Formula & Symmetry & Case & Method & Remark & Energy to exchange two nearby atoms [eV] \\
\hline
HfZr$_3$O$_8$ & I$\bar{4}$2m & interchange of one Hf atom and one Zr atom, charge: 0 & r2SCAN meta-GGA & - & 0.00 \\
YCoC2 & Amm2 & Co and Y on each other's sites, charge: 0 & r2SCAN meta-GGA & - & 7.17 \\
scheelite-type calcium tungstate & - & interchange of one Ca atom and one W atom, charge: 0 & r2SCAN meta-GGA & - & 5.93 \\
pyrite-type iridium oxide & - & interchange of one Ir atom and one O atom, charge: 0 & r2SCAN meta-GGA & ends as another defect, in which an exchanged atom lies far from the site that it was given & 7.31 \\
Ga$_3$AlSb$_4$ & P$\bar{4}$3m & interchange of one Al atom and one Ga atom, charge: 0 & r2SCAN+rVV10 & - & -0.01 \\
YNi$_3$Al$_9$ & R32 & interchange of one Al atom and one Ni atom, charge: 0 & r2SCAN meta-GGA & - & 1.99 \\
hexagonal tungsten carbide & - & interchange of one C atom and one W atom, charge: 0 & r2SCAN meta-GGA & - & 17.19 \\